Computed values

| compound | space group | functional | result |
|---|---|---|---|
| ordered Ga₀.₂₅Al₀.₇₅N | Pm, No. 6 | MACE-MPA-0+D3(BJ) (machine-learned potential) | unit cell volume (8 atoms) 85.55 Å³ |
| La1 Lu1 O3 | P3m1, No. 156 | revPBE | volume of the conventional unit cell (5 atoms) 76.12 Å³ |
| Ca8Mn15SnSb16 | Cm | r2SCAN+rVV10 | unit-cell volume 2102 Å³; number of formula units Z 2 |
| fcc Cu | - | r2SCAN meta-GGA | cell volume V (4 atoms) 46.23 Å³ |